Simulation summary

We ran r2SCAN on ordered Cs0.8K0.2H (R-3m) and found that its a is 4.390 Å, its unit-cell parameter c is 54.48 Å, its calculated density is 3.155 g cm⁻³ and its average nearest-neighbor distance is 3.097 Å.